KMgAsO4 [Pc] by r2SCAN -> conventional cell volume (Z = 4) 448.3 Å³, volume per atom 16.01 Å³
Ga2AlAs3 [I-4m2] by r2SCAN -> cell volume (Z = 2) 273.5 Å³
alpha-copper indium diselenide by LDA -> cell volume V 372.6 Å³, number of formula units Z 4, volume per atom 23.29 Å³
Ti4GeBi2 [I4/mcm, no. 140] by r2SCAN -> unit cell volume (Z = 4) 558.6 Å³
ZnHgTe2 [P3m1, no. 156] by MACE-MPA-0 (machine-learned potential) -> volume of the unit cell (4 atoms) 133.0 Å³
GaAlTl2S4 [I-42m, no. 121] by SevenNet-l3i5 (machine-learned potential) -> unit cell volume (16 atoms) 417.5 Å³
Hg3S2Se [R3m] by PBEsol -> unit cell volume (hexagonal axes) 476.9 Å³, number of atoms in the cell 18, volume per atom 26.49 Å³
Ni6SiAs [P4/mmm, no. 123] by PET-OMat-S (machine-learned potential) -> cell volume V 88.67 Å³, number of atoms in the cell 8
TaCrNi14 [P4/mmm] by r2SCAN -> cell volume 176.5 Å³, number of formula units Z 1
TiPdSi2 [Pmn21] by PET-OMat-S (machine-learned potential) -> unit cell volume (Z = 2) 116.3 Å³
L12 TiIr3 [Pm-3m] by PBEsol -> unit-cell volume 56.38 Å³, number of formula units Z 1
Sc12KS16 [R-3m, no. 166] by r2SCAN+rVV10 -> unit cell volume (hexagonal axes) 1925 Å³, number of formula units Z 3